Simulation summary

PET-MAD-S 1.6 (machine-learned potential) gives RaSrPd2O6 (P3m1) a volume of the conventional unit cell of 146.5 Å³ and a number of formula units Z of 1.
MACE-MPA-0+D3(BJ) (machine-learned potential) gives Zn2OCl2 (Fddd) a conventional cell volume of 683.2 Å³, a number of formula units Z of 8 and a volume per atom of 17.08 Å³.
DFT (PBEsol) gives Pr2CN2O2 (P-3m1, No. 164) (remark: doubtful: the cell may not be fully relaxed) a cell volume of 105.3 Å³ and a number of atoms in the cell of 7.
r2SCAN meta-GGA gives intermetallic MgCuSn (F-43m, No. 216) a cell volume V (12 atoms) of 235.8 Å³.
r2SCAN meta-GGA predicts that the zinc cadmium oxide ZnCd3O4 (Pm-3m, No. 221) has a cell volume of 98.69 Å³ and a number of atoms in the cell of 8.
r2SCAN meta-GGA gives the lanthanum tin fluoride LaSnF7 (P21/c, No. 14) a volume of the unit cell of 591.5 Å³ and a number of atoms in the cell of 36.
DFT (PBEsol) predicts that the vanadium tantalum oxide VTaO4 (I41md, No. 109) has a cell volume of 260.9 Å³ and a number of formula units Z of 4.
PET-OMat-S (machine-learned potential) gives Sc3RuAg2 (P4/mmm) a unit cell volume of 114.2 Å³, a number of atoms in the cell of 6 and a volume per atom of 19.03 Å³.
rVV10 gives WHfS2Te2 (P3m1, No. 156) a unit cell volume of 146.7 Å³, a number of atoms in the cell of 6 and a volume per atom of 24.44 Å³.
r2SCANh gives Zn15Mg7YLiN16 (P3m1, No. 156) a unit cell volume (Z = 1) of 437.6 Å³.
r2SCAN meta-GGA predicts that Ba3Ga3N5 (C2/c) has a conventional cell volume (Z = 8) of 1533 Å³ and a volume per atom of 17.42 Å³.
r2SCAN+D3(BJ) gives Ba3MgO (Pm-3m) a volume of the unit cell of 171.7 Å³ and a number of formula units Z of 1.